TiSc2O5 [Cmcm]
functional: MACE-MPA-0 (machine-learned potential)
volume of the conventional unit cell: 411.4 Å³
number of atoms in the cell: 32

AlCuCoTi [P4mm]
functional: SCAN
volume of the conventional unit cell (Z = 1): 50.34 Å³

FeCsF6 [R-3m]
functional: r2SCAN meta-GGA
volume of the conventional unit cell (hexagonal axes, 24 atoms): 407.2 Å³

Cu2KCl4F [P21/c]
functional: r2SCAN+rVV10
volume of the conventional unit cell (Z = 4): 682.9 Å³
volume per atom: 21.34 Å³